DFT results

At the HSE06 level, Ti₃Pt₂CoAl₃ in P6̄2m, No. 189 shows a unit cell volume of 134.2 Å³, a number of atoms in the cell of 9 and a volume per atom of 14.91 Å³.

According to r2SCAN, PuOs₂Ge₂ in I4/mmm, No. 139 has a unit cell volume of 179.9 Å³ and a number of atoms in the cell of 10.

According to r2SCAN, KIF2 in P63/mmc has a unit cell volume of 206.4 Å³ and a number of formula units Z of 2.

According to PBE, GeZrO₄ in P4̄m2, No. 115 has a unit cell volume (Z = 1) of 66.16 Å³.